DFT results

crystal	symmetry	system	functional	remark	result
cubic ordered Ba₀.₅Ca₀.₅B₆	Fm-3m, no. 225	-	r2SCAN	-	first-neighbor distance r(B–B) 1.71 angstrom; NN Ba–B separation 3.10 angstrom; NN Ca–B separation 3.10 angstrom
Zr2Cu5Zn5	Pmmm	-	r2SCAN	-	atomic volume 14 Å³ per atom
tetragonal strontium tin sulfide Sr₄SnS₅	I4, no. 79	-	r²SCAN+rVV10	-	Pugh's ductility index (B/G) 1.66; P-wave velocity VP 4.90 km/s; transverse wave speed cT 2.83 km/s; vm 3.14 km/s; Debye temperature θD 312 K; minimum lattice thermal conductivity κ_min 0.65 W/m-K
a-Zn₀.₇₂Al₀.₂₈O₁.₁₄	-	-	r²SCAN+rVV10	a learned potential made the glass; this method failed its lab check; its conductivities tend to be low	harmonic (Allen-Feldman) thermal conductivity at 100 K 0.427 W/m-K; harmonic (Allen-Feldman) thermal conductivity at 150 K 0.555 W/m-K; harmonic (Allen-Feldman) thermal conductivity at 200 K 0.643 W/m-K; harmonic (Allen-Feldman) thermal conductivity at 250 K 0.704 W/m-K; harmonic (Allen-Feldman) thermal conductivity at 400 K 0.801 W/m-K; harmonic (Allen-Feldman) thermal conductivity at 500 K 0.831 W/m-K
rocksalt PbPo	-	at 300 kelvin	r²SCAN+rVV10	-	phonon frequency below which 50% of the heat is carried 33 cm⁻¹; phonon frequency below which 90% of the heat is carried 68 cm⁻¹
monoclinic strontium silver gold oxide Sr₂AgAuO₄	C2/m, no. 12	-	r2SCAN	-	energy above the convex hull 22 meV/atom; atomization energy per atom 4.35 eV atom⁻¹; density 7.23 g cm⁻³; formation energy with SOC -1.708 eV atom⁻¹
Cd2SnGeP4	I-4	-	r²SCAN + spin-orbit coupling	The undoped crystal's own electrons and holes change the coefficient by 10 μV/K or more up to 10¹⁸ per cm³ at 900 K, and the second set's often at heavier doping and lower temperature too. Those values hang on the gap, and on giving electrons and holes the same relaxation time. r2SCAN usually makes a gap too narrow. HSE06 gives these bands a gap of 1.44 eV	intrinsic σ/τ at 600 K 0.00018 ×10¹⁸ per Ω m s; intrinsic σ/τ at 900 K 0.0095 ×10¹⁸ per Ω m s
rhombohedral LaBN₂	R-3m, no. 166	(10-10) plane strained biaxially by -1.5%	PBEsol	-	lowest zone-centre optic mode frequency (negative when imaginary) 212.9 cm⁻¹; lattice thermal conductivity (κxx + κyy + κzz)/3 at 300 K 15.79 W/m-K; lattice thermal conductivity perpendicular to the c axis at 300 K 16.04 W/m-K; lattice thermal conductivity parallel to c (300 K) 15.30 W/m-K; isotropic average of the lattice thermal conductivity tensor at 300 K in the absence of isotopic disorder 15.84 W/m-K